Calculated properties

r²SCAN+rVV10 predicts that tetragonal SrZn2Ge2 [I4/mmm] has an E_f of -0.43 eV per atom.
PBE gives triclinic manganese dichloride [P-1] a volume per atom of 23.0 Å³ per atom.